Calculated properties

formula & space group & theory & result \\
\hline
monoclinic Cd2Zn2STe2Se & Pm & DFT-r2SCAN & unit-cell volume 222.0 Å³; number of formula units Z 1; volume per atom 27.75 Å³ \\
body-centered cubic niobium & - & WC & unit cell volume (2 atoms) 35.17 Å³ \\
monoclinic K3CdB5O10 & P21/c & vdW-DF-cx & volume of the unit cell (Z = 4) 1041 Å³ \\
Ba2MgAs2 & Cmc21 & DFT-PBE & volume of the conventional unit cell (20 atoms) 660.8 Å³ \\
trigonal YbBr2 (ytterbium(II) bromide) & P-3m1 & r²SCAN+rVV10 & cell volume V 94.17 Å³; number of atoms in the cell 3 \\
orthorhombic Nb4Ni3Rh & Pmmm & DFT-PBEsol & unit cell volume 113.4 Å³; number of formula units Z 1 \\
NiAs-type manganese selenide & - & DFT-PBE & cell volume V (Z = 2) 76.69 Å³ \\
BaO2 & Pa-3 & r²SCAN+rVV10 & unit cell volume 225.1 Å³; number of formula units Z 4; volume per atom 18.76 Å³ \\
orthorhombic VNiSi & Pnma & DFT-r2SCAN & unit cell volume (12 atoms) 143.7 Å³ \\
NaMg2InSe4 & I-42m & r²SCAN+D3(BJ) & unit-cell volume (Z = 2) 444.4 Å³ \\
tetragonal Al5PtNi2 & I4/mmm & DFT-r2SCAN & cell volume 212.1 Å³; number of formula units Z 2; volume per atom 13.26 Å³ \\
PbSnS2 & Cm & DFT-PBE & volume of the unit cell 629.8 Å³; number of atoms in the cell 24 \\
tetragonal NdSb2O4Cl & P4/mmm & N12 & conventional cell volume (Z = 1) 126.7 Å³ \\
Tl2Cu2SnS4 & C222 & HSEsol & unit cell volume (18 atoms) 396.5 Å³ \\
monoclinic YScW2C3 & Cm & DFT-r2SCAN & unit cell volume 195.3 Å³; number of formula units Z 2 \\
tetragonal Ba2Ni3Sb2O2 & I4/mmm & DFT-PBEsol & unit cell volume (Z = 2) 343.7 Å³ \\